Task: estimate the WC result for Pt2Ni (I4/mmm, No. 139).
Answer: average DOS within approximately ±0.4 eV of the Fermi level 1.441 states/eV per atom, spin polarisation in the vicinity of the Fermi level -27.76 % and maximum spin magnetic moment on a single atom 0.782 μB

Task: estimate the r²SCAN+rVV10 with HSE06 band edges result for a missing Se atom in KLi2AsSe4 (I-42m, No. 121) (remark: further charges may be stable).
Answer: unpaired-spin count for q = +1 1 and unpaired-spin count for q = 0 0.00

Q: What does r²SCAN+U give for Mg2CoF6 (R3)?
A: The phonon free energy at 50 K is 57 meV per atom, the phonon free energy at 100 K is 55 meV per atom, the phonon free energy at 200 K is 46 meV per atom, the phonon free energy at 298 K is 29 meV per atom, the phonon free energy at 600 K is -62 meV per atom and the phonon free energy at 1000 K is -240 meV per atom.

Q: What does DFT-r2SCAN give for Co2Al2Si (P-3m1, No. 164)?
A: The bulk modulus B0 is 175 GPa.

Q: What does DFT-r2SCAN give for Al6Ge5 (R-3c, No. 167) (at 600 K)?
A: The 100 × F_cubic/F_harmonic at classical thermal displacements is 30, the percentage contribution of four-phonon processes to the scattering of heat-carrying phonons is 17 and the wave-like tunneling share of κL in percent is 11.

Task: estimate the DFT-r2SCAN result for CaPtP (P-6m2).
Answer: width of the hyperbolic region 0.85 eV and average interband ε₂ between 800 and 2500 nm 9.6

Q: What does DFT-r2SCAN give for SrGa2Ge2 (Pnma)?
A: The number of 4p electrons per germanium atom in filled states is 3.1 and the centroid of the occupied Ge 4p PDOS (EF = 0) is -3.26 eV.

Q: What does DFT-HSE06 give for an Ag substitutional on Ti in amorphous TiO2 (mean over sites) (remark: this method failed its lab check; a learned potential made the glass)?
A: The effective Hubbard U in charge state -2 is 0.23 eV.

Task: estimate the r²SCAN+D3(BJ)-ATM result for BaSrCdAs2 (Cmc21, No. 36) (remark: doubtful).
Answer: average high-frequency dielectric constant 9.149 and mean long-wavelength refractive index 3.025

Q: What does DFT-r2SCAN give for AuSb (Cm, No. 8)?
A: The Bader volume averaged over Au sites is 23.4 Å3 and the Bader volume averaged over Sb sites is 23.6 Å3.

Q: What does DFT-r2SCAN give for Fr2AgInF6 (Fm-3m)?
A: The calculated direct band gap is 2.73 eV, the calculated SOC-corrected band gap is 2.68 eV and the calculated lowest direct bandgap including spin-orbit interaction is 2.68 eV.

Q: What does r²SCAN+rVV10 give for amorphous Si78B22 oxynitride with 45% N (remark: a learned potential made the glass; the cells have voids)?
A: The longitudinal speed of sound is 7.63 km s⁻¹ and the vT is 4.42 km s⁻¹.